Simulation summary

r2SCAN meta-GGA predicts that monoclinic yttrium cobalt antimonide (Y2CoSb) (P2_1/m) has an average Bader volume of Y of 17.5 Å^3, an average Bader volume of Co of 26.4 Å^3 and an average Bader volume of Sb of 35.9 Å^3.

r2SCAN meta-GGA gives the (01-11) surface of Ba3Zr2TiO9 (P-3m1) (ending in Ba3O3 over Zr2TiO6, from the bulk band edges) a surface IP of 3.69 eV.